Calculated properties

InAlO3 [R-3]
functional: r2SCAN
density: 6.000 g/cm³
mean NN distance: 1.934 Å
length of lattice vector a: 5.095 Å
c-axis lattice parameter: 14.02 Å
average distance from the In site to its 6 nearest neighbors: 2.191 Å

Sr-Pt-Cu-Ga compound Sr₂Pt₃CuGa₄ [P4̄m2, no. 115]
functional: r2SCAN
density: 9.34 g/cm³

zirconium gallium tin silicide Zr₃₀GaSn₁₈Si₅ [R3̄m, no. 166]
functional: r2SCAN
density: 7.34 g/cm³
energy above the convex hull of competing phases: 0 meV/atom
cohesive energy of the solid: 5.50 eV/atom
D(E_F): 0.50 per eV per atom

Ba-Sr-Pb-Sn compound Ba₂SrPb₂Sn₄ [P3̄m1, no. 164]
functional: r2SCAN+rVV10
density: 6.61 g/cm³
energy above the convex hull of competing phases: 21 meV/atom
cohesive energy of the solid: 3.59 eV/atom
D(E_F): 0.04 per eV per atom

Sr₂RhSe₃F [Pc, no. 7]
functional: r2SCAN
density: 5.37 g/cm³
energy above the convex hull of competing phases: 65 meV/atom
cohesive energy of the solid: 4.54 eV/atom

Fe5Te2I8 [Cm]
functional: r2SCAN+U+rVV10
density: 5.17 g/cm³
energy above the convex hull of competing phases: 112 meV/atom

Mg₅(AsO₄)₃F [P6₃/m, no. 176]
functional: r2SCAN
density: 3.91 g/cm³
energy above the convex hull of competing phases: 61 meV/atom
cohesive energy of the solid: 4.78 eV/atom

amorphous Zr₀.₆₇B₀.₂₂Nb₀.₁₁ alloy
functional: r2SCAN
remark: a learned potential made the glass
density: 6.49 g/cm³

zincblende indium nitride, (110) biaxial strain, ε = -4.5%
functional: r2SCAN
density: 7.212 g/cm³
mean NN distance: 2.125 Å
shortest In nearest-neighbour distance: 2.125 Å
distance from In to its farthest first-shell neighbor: 2.142 Å
strain component in the direction normal to (110): 4.130 %
measured: unstrained InN (cubic, F-43m): density = 6.97 g/cm³ (X-ray)

rubidium platinum arsenide Rb₂PtAs₂ [Cmcm, no. 63]
functional: r2SCAN+rVV10
density: 5.73 g/cm³
energy above the convex hull of competing phases: -10 meV/atom
cohesive energy of the solid: 3.38 eV/atom

platinum gold chromium oxide PtAu₂CrO₆ [Cccm, no. 66]
functional: r2SCAN+U
density: 10.50 g/cm³
energy above the convex hull of competing phases: 40 meV/atom
D(E_F): 0.19 per eV per atom

amorphous Fe67Si20Hf13
functional: r2SCAN
remark: a learned potential made the glass
density: 8.41 g/cm³